DFT results

According to r2SCAN shifted to the HSE06 gap, HfZr3O8 (P-1) has a long-wavelength refractive index of 2.10, an ε<sub>∞</sub> of 4.42, a 589 nm refractive index of 2.14, a birefringence Δn at long wavelengths of 0.078, a double refraction for 589 nm light of 0.084 and an Abbe value of 41.

According to r2SCAN+rVV10, monoclinic Sr<sub>6</sub>Bi<sub>2</sub>AsP (P2<sub>1</sub>/c) has an energy above the convex hull of 4 meV atom⁻¹, an energy of cohesion of 3.56 eV/atom, a ρ of 4.64 g/cm3 and a formation energy E<sub>f</sub> calculated with spin–orbit coupling (SOC) of -1.216 eV/atom.